r²SCAN gives Ag2AuMn in I4/mmm a field gradient Vzz (Mn) of 1.43 ×10²¹ V/m², a field gradient's asymmetry (Mn) of 0.02, a quadrupole coupling size (Mn) of 11.4 MHz, a highest NQR line (Mn) of 3.42 MHz, a field gradient Vzz (Ag) of -1.40 ×10²¹ V/m² and a field gradient's asymmetry (Ag) of 0.35.
r2SCAN+rVV10 gives Ce2K3S6V in C2/m a field gradient Vzz (V) of 1.30 ×10²¹ V/m², a field gradient's asymmetry (V) of 0.95, a quadrupole coupling size (V) of 1.63 MHz and a highest NQR line (V) of 0.315 MHz.
r²SCAN predicts that SSe2Y4Zn in P2/m has a field gradient Vzz (Zn) of 5.23 ×10²¹ V/m², a field gradient's asymmetry (Zn) of 0.19, a quadrupole coupling size (Zn) of 15.4 MHz, a highest NQR line (Zn) of 4.60 MHz, a field gradient Vzz (S) of -1.28 ×10²¹ V/m² and a field gradient's asymmetry (S) of 0.95.
r2SCAN+rVV10 gives C8H4CuN4NiS4 in P4_2/mmc a field gradient Vzz (H) of 2.85 ×10²¹ V/m², a field gradient's asymmetry (H) of 0.11, a quadrupole coupling size (H) of 0.197 MHz, a highest NQR line (H) of 0.153 MHz, a field gradient Vzz (S) of 16.9 ×10²¹ V/m² and a field gradient's asymmetry (S) of 0.23.
r2SCAN+rVV10 gives C11H12Cl2N2OS2 in P-1 a field gradient Vzz (O) of -15.1 ×10²¹ V/m², a field gradient's asymmetry (O) of 0.24, a quadrupole coupling size (O) of 9.32 MHz and a highest NQR line (O) of 2.76 MHz.
r²SCAN gives BPdPt2 in Imma a field gradient Vzz (Pd) of 6.64 ×10²¹ V/m², a field gradient's asymmetry (Pd) of 0.09, a quadrupole coupling size (Pd) of 106 MHz, a highest NQR line (Pd) of 31.7 MHz and a field gradient Vzz (B) of -0.10 ×10²¹ V/m².
r2SCAN+rVV10 predicts that C20H18I4N4O2 in P-1 has a field gradient Vzz (O) of -14.2 ×10²¹ V/m², a field gradient's asymmetry (O) of 0.42, a quadrupole coupling size (O) of 8.77 MHz and a highest NQR line (O) of 2.55 MHz.
r²SCAN gives Ga3Ni4SiY2 in P-4m2 a field gradient Vzz (Y) of 2.56 ×10²¹ V/m², a field gradient's asymmetry (Y) of 0.36, a field gradient Vzz (Si) of -2.00 ×10²¹ V/m² and a field gradient's asymmetry (Si) of 0.00.
r²SCAN predicts that Rh2SbSr2 in C2/c has a field gradient Vzz (Sr) of 7.31 ×10²¹ V/m², a field gradient's asymmetry (Sr) of 0.98, a quadrupole coupling size (Sr) of 53.9 MHz, a highest NQR line (Sr) of 8.24 MHz, a field gradient Vzz (Rh) of -7.77 ×10²¹ V/m² and a field gradient's asymmetry (Rh) of 0.51.
r2SCAN+U predicts that CaFe3O12Ti4 in Im-3 has a field gradient Vzz (Ca) of 0.00 ×10²¹ V/m², a field gradient Vzz (Fe) of -18.3 ×10²¹ V/m², a field gradient's asymmetry (Fe) of 0.55, a field gradient Vzz (Ti) of -0.33 ×10²¹ V/m², a field gradient's asymmetry (Ti) of 0.00 and a quadrupole coupling size (Ti) of 1.96 MHz.
r²SCAN predicts that Ni3Sn5Sr2 in Ibam has a field gradient Vzz (Sr) of 1.42 ×10²¹ V/m², a field gradient's asymmetry (Sr) of 0.26, a quadrupole coupling size (Sr) of 10.5 MHz and a highest NQR line (Sr) of 1.74 MHz.
r2SCAN+U+rVV10 predicts that Cl9Cs3Ti2 in P6_3/mmc has a field gradient Vzz (Ti) of -8.28 ×10²¹ V/m², a field gradient's asymmetry (Ti) of 0.00, a quadrupole coupling size (Ti) of 49.4 MHz and a highest NQR line (Ti) of 10.6 MHz.